| Crystal | Symmetry | Method | Result |
|---|---|---|---|
| rhombohedral ZrNbCSi | R3m | DFT (PBE) | unit cell volume (hexagonal axes, Z = 3) 181.9 Å³; volume per atom 15.16 Å³ |
| GaAl3P4 | Cc | r2SCAN meta-GGA | unit cell volume 653.8 Å³; number of formula units Z 4; volume per atom 20.43 Å³ |
| B2 rhodium aluminide | - | optB86b-vdW | unit cell volume 26.64 Å³; number of atoms in the cell 2 |
| trigonal ordered MoS1.5Te0.5 | P3m1 | rVV10 | unit cell volume (6 atoms) 121.3 Å³ |
| 3R-silver aluminate | - | PET-MAD-S 1.6 (machine-learned potential) | unit cell volume (hexagonal axes) 132.3 Å³; number of formula units Z 3; volume per atom 11.02 Å³ |
| orthorhombic Sc2AlN3 | Immm | DFT-LDA | unit cell volume (Z = 2) 120.9 Å³ |
| monoclinic Fe5Ni5Cu2 | C2/m | r2SCAN meta-GGA | unit cell volume 270.2 Å³; number of atoms in the cell 24; volume per atom 11.26 Å³ |
| tetragonal Y2AuAg3 | P4mm | HSE06 hybrid DFT | unit cell volume (6 atoms) 128.1 Å³; volume per atom 21.35 Å³ |
| monoclinic BeCu2SnS4 | C2 | r2SCAN meta-GGA | unit cell volume 293.8 Å³; number of atoms in the cell 16; volume per atom 18.37 Å³ |
| hexagonal Zr6CoCd2 | P-62m | DFT (PBE) | unit cell volume 191.5 Å³; number of atoms in the cell 9; volume per atom 21.28 Å³ |
| rhombohedral Sc2SbBi | R-3m | SOGGA | unit cell volume (hexagonal axes) 300.9 Å³; number of formula units Z 3 |
| C15b ZrNi5 | - | DFT (PBE) | unit cell volume 301.4 Å³; number of formula units Z 4 |